First-principles data

When monoclinic Pt4CoCu5 [C2/m, no. 12] is calculated with r2SCAN, the unit cell volume is 263.9 Å³, the number of formula units Z is 2 and the volume per atom is 13.19 Å³.
We ran PBEsol on rhombohedral ordered Sn0.125Si0.875 [R3, no. 146] and found that its unit-cell volume (hexagonal axes, 24 atoms) is 462.8 Å³.
We ran optPBE-vdW on LuH2Cl [R-3m] and found that its unit-cell volume (hexagonal axes) is 332.0 Å³ and its number of formula units Z is 6.
When B2O3 [Cc] is calculated with HSE06, the cell volume (20 atoms) is 143.0 Å³.
When rhombohedral Li4LaBr5 [R3m, no. 160] is calculated with HSEsol, the volume of the unit cell (hexagonal axes) is 642.3 Å³ and the number of formula units Z is 3.
When NaTaOCl4 [C2/m] is calculated with r²SCAN+D3(BJ), the cell volume V (Z = 2) is 311.3 Å³.
When orthorhombic Zn8SeTe7 [Pmm2, no. 25] is calculated with r²SCAN+D3(BJ)-ATM, the unit cell volume is 438.9 Å³ and the number of formula units Z is 1.
We ran r²SCAN+D3(BJ) on monoclinic C2H6Cd [P2_1/c, no. 14] and found that its volume of the conventional unit cell is 359.9 Å³ and its number of formula units Z is 4.
We ran PBEsol on cubic Ni21Ru2B6 [Fm-3m, no. 225] and found that its cell volume V is 1110 Å³ and its number of formula units Z is 4.
We ran r²SCAN-L on orthorhombic Nb4RhCu [Cmmm, no. 65] and found that its unit cell volume is 200.4 Å³ and its number of formula units Z is 2.
When RbAuSeS2 [C2/c] is calculated with PBEsol, the cell volume V (20 atoms) is 538.2 Å³.
When LiMnAs [P4/nmm] is calculated with MACE-MPA-0 (machine-learned potential) (remark: not the ground state), the unit-cell volume (Z = 2) is 98.22 Å³.
We ran PBEsol on InIO3 [P63] and found that its unit cell volume (Z = 2) is 151.3 Å³.
When monoclinic Hf4N3 [C2/m, no. 12] is calculated with r2SCAN, the volume of the conventional unit cell (Z = 2) is 184.9 Å³ and the volume per atom is 13.21 Å³.
When trigonal In4Bi [P-3m1, no. 164] is calculated with LDA, the volume of the conventional unit cell (Z = 1) is 132.6 Å³.
We ran MACE-MPA-0 (machine-learned potential) on tetragonal GdZn2Ge2 [I4/mmm, no. 139] and found that its unit-cell volume is 191.0 Å³ and its number of atoms in the cell is 10.